First-principles data

tetragonal PdRh₃La₂Si₄ [P4̄m2, tetragonal] by DFT (r2SCAN) → energy above the ground-state hull 63 meV/atom, cohesive energy 5.72 eV atom⁻¹, electronic density of states at the Fermi level N(EF) 0.72 per eV per atom, Sommerfeld constant without mass enhancement 16.9 mJ/(mol K²), mass density 7.53 g/cm³
cubic Cu₄Ni₄Ca₃ [I4̄3m, cubic] by DFT (r2SCAN) → energy above the ground-state hull 61 meV/atom, cohesive energy 3.73 eV atom⁻¹, electronic density of states at the Fermi level N(EF) 0.18 per eV per atom, Sommerfeld constant without mass enhancement 4.6 mJ/(mol K²), mass density 5.42 g/cm³
orthorhombic Zn₆CuIr₅ [Cmmm, orthorhombic] by DFT (r2SCAN) → energy above the ground-state hull 40 meV/atom, cohesive energy 4.23 eV atom⁻¹, electronic density of states at the Fermi level N(EF) 0.49 per eV per atom, Sommerfeld constant without mass enhancement 13.9 mJ/(mol K²), mass density 14.65 g/cm³, ΔHf (incl. SOC) -0.181 eV atom⁻¹
cubic RhNi₃ [Pm3̄m, cubic] by PBEsol+DMFT → Sommerfeld coefficient γ 30.596 mJ/(mol K²)
monoclinic Pu₂Rb₅F₁₂ [C2/m, monoclinic] by DFT (r2SCAN) → energy above the ground-state hull 15 meV/atom, cohesive energy 4.58 eV atom⁻¹, electronic density of states at the Fermi level N(EF) 0.54 per eV per atom, Sommerfeld constant without mass enhancement 24.3 mJ/(mol K²), mass density 5.03 g/cm³, ΔHf (incl. SOC) -3.488 eV atom⁻¹
cubic RuV₃ [Pm3̄n, cubic] by DFT (r2SCAN) → lowest zone-center optical phonon frequency (negative if imaginary) 173.7 cm^-1, average linear thermal expansion coefficient at room temperature 6.518 ppm/K, mode-averaged Grüneisen parameter at room temperature 1.632, isobaric heat capacity at room temperature 93.64 J/(mol K), absolute entropy at 298.15 K 104.64 J/(mol K)
monoclinic MgH₂Se₂O₈ [P2₁/c, monoclinic] by DFT (r2SCAN) → molar heat capacity at constant volume at 50 K 40 J/(mol K), molar heat capacity at constant volume at 100 K 92 J/(mol K), molar heat capacity at constant volume at 200 K 164 J/(mol K), molar heat capacity at constant volume at 298 K 207 J/(mol K), molar heat capacity at constant volume at 600 K 269 J/(mol K), molar heat capacity at constant volume at 1000 K 295 J/(mol K)
tetragonal CuRuLaB₂ [I4̄m2, tetragonal] by PBEsol+DMFT → Sommerfeld coefficient γ 5.985 mJ/(mol K²)